{"formula": "NaVCl4", "sg": "C2/c", "xc": "r2SCAN+U+rVV10", "elastic stiffness constant C11 [GPa]": 31.3, "elastic stiffness constant C12 [GPa]": 22.0, "elastic stiffness constant C13 [GPa]": 13.0, "elastic stiffness constant C22 [GPa]": 46.0, "elastic stiffness constant C23 [GPa]": 10.1, "elastic stiffness constant C33 [GPa]": 33.0}
{"formula": "Ag4TeSe2", "sg": "P1", "xc": "r²SCAN", "elastic stiffness constant C44 [GPa]": 8.8, "elastic stiffness constant C55 [GPa]": 15.3, "elastic stiffness constant C66 [GPa]": 9.9, "elastic stiffness constant C14 [GPa]": 0.4, "elastic stiffness constant C15 [GPa]": 0.4, "elastic stiffness constant C16 [GPa]": 2.0}
{"formula": "Ca2ScHfAs4", "sg": "P2/m", "xc": "r²SCAN", "elastic stiffness constant C46 [GPa]": 20.6}
{"formula": "ZrRuGa", "sg": "P-62m", "xc": "r²SCAN", "elastic stiffness constant C11 [GPa]": 308, "elastic stiffness constant C12 [GPa]": 123, "elastic stiffness constant C13 [GPa]": 127, "elastic stiffness constant C33 [GPa]": 258, "elastic stiffness constant C44 [GPa]": 124}
{"formula": "Sb2OTe2", "sg": "C2/m", "xc": "r2SCAN+rVV10", "elastic stiffness constant C44 [GPa]": 28.5, "elastic stiffness constant C55 [GPa]": 8.2, "elastic stiffness constant C66 [GPa]": 8.4, "elastic stiffness constant C15 [GPa]": -1.7, "elastic stiffness constant C25 [GPa]": -6.1, "elastic stiffness constant C35 [GPa]": -5.1}
{"formula": "C10H8N2Se", "sg": "P-1", "xc": "r2SCAN+rVV10", "elastic stiffness constant C11 [GPa]": 19.9, "elastic stiffness constant C12 [GPa]": 8.4, "elastic stiffness constant C13 [GPa]": 6.7, "elastic stiffness constant C22 [GPa]": 16.0, "elastic stiffness constant C23 [GPa]": 9.2, "elastic stiffness constant C33 [GPa]": 33.3}
{"formula": "Ta3Rh3Pd2", "sg": "Pmmm", "xc": "r²SCAN", "elastic stiffness constant C44 [GPa]": 139, "elastic stiffness constant C55 [GPa]": 128, "elastic stiffness constant C66 [GPa]": 137}
{"formula": "Ba2Co2F11", "sg": "P32", "xc": "r2SCAN+U", "elastic stiffness constant C11 [GPa]": 27.1, "elastic stiffness constant C12 [GPa]": 1.6, "elastic stiffness constant C13 [GPa]": 6.5, "elastic stiffness constant C33 [GPa]": 62.6, "elastic stiffness constant C44 [GPa]": 14.6, "elastic stiffness constant C14 [GPa]": 0.5}
{"formula": "Mg2PdSi2", "sg": "C2/m", "xc": "r²SCAN", "elastic stiffness constant C44 [GPa]": 25.1, "elastic stiffness constant C55 [GPa]": 69.3, "elastic stiffness constant C66 [GPa]": 28.3, "elastic stiffness constant C15 [GPa]": 5.8, "elastic stiffness constant C25 [GPa]": 13.7, "elastic stiffness constant C35 [GPa]": 2.0}
{"formula": "SrCd(SeO3)2", "sg": "P21/c", "xc": "r²SCAN", "elastic stiffness constant C44 [GPa]": 18.7, "elastic stiffness constant C55 [GPa]": 12.3, "elastic stiffness constant C66 [GPa]": 18.3, "elastic stiffness constant C15 [GPa]": -2.5, "elastic stiffness constant C25 [GPa]": 1.3, "elastic stiffness constant C35 [GPa]": -9.7}
{"formula": "SrCuZnF6", "sg": "C2", "xc": "r²SCAN", "elastic stiffness constant C46 [GPa]": 6.5}
{"formula": "Sc2Ti2C3", "sg": "C2/m", "xc": "r²SCAN", "elastic stiffness constant C44 [GPa]": 103, "elastic stiffness constant C55 [GPa]": 107, "elastic stiffness constant C66 [GPa]": 109, "elastic stiffness constant C15 [GPa]": -5.7, "elastic stiffness constant C25 [GPa]": -2.2, "elastic stiffness constant C35 [GPa]": 14.1}
{"formula": "Ni5Ir", "sg": "Amm2", "xc": "r²SCAN", "elastic stiffness constant C11 [GPa]": 394, "elastic stiffness constant C12 [GPa]": 155, "elastic stiffness constant C13 [GPa]": 146, "elastic stiffness constant C22 [GPa]": 389, "elastic stiffness constant C23 [GPa]": 163, "elastic stiffness constant C33 [GPa]": 370}
{"formula": "K4BaGe3O9", "sg": "C2", "xc": "r²SCAN", "elastic stiffness constant C46 [GPa]": -0.9}
{"formula": "Ti9O2N4", "sg": "P-3c1", "xc": "r²SCAN", "elastic stiffness constant C11 [GPa]": 428, "elastic stiffness constant C12 [GPa]": 129, "elastic stiffness constant C13 [GPa]": 137, "elastic stiffness constant C33 [GPa]": 420, "elastic stiffness constant C44 [GPa]": 128, "elastic stiffness constant C14 [GPa]": 6.5}
{"formula": "Sc3ZnO", "sg": "C2/m", "xc": "r²SCAN", "elastic stiffness constant C11 [GPa]": 151, "elastic stiffness constant C12 [GPa]": 42.0, "elastic stiffness constant C13 [GPa]": 51.8, "elastic stiffness constant C22 [GPa]": 137, "elastic stiffness constant C23 [GPa]": 62.3, "elastic stiffness constant C33 [GPa]": 149}